Simulation summary

La11Mn4Ge6 (C2/m) by r²SCAN → distance to the convex hull 35 meV per atom, cohesive energy per atom 4.41 eV atom⁻¹, DOS at EF 0.41 per eV per atom, band value of the electronic specific heat coefficient 20.4 mJ/(mol K²), D_calc 6.18 g/cc
ordered CaMg0.5Zn1.5Si2 (P-4m2) by r²SCAN → distance to the convex hull 64 meV per atom, cohesive energy per atom 3.20 eV atom⁻¹, DOS at EF 0.19 per eV per atom, band value of the electronic specific heat coefficient 2.25 mJ/(mol K²), D_calc 3.67 g/cc